Calculated properties

CaMg2PN (space group Imma) | DFT-r2SCAN | magnetic moment 0.00 μB/formula unit
K3Pb2Sn4H3 (space group P31m) | r²SCAN+rVV10 | net magnetic moment 0.00 μB/formula unit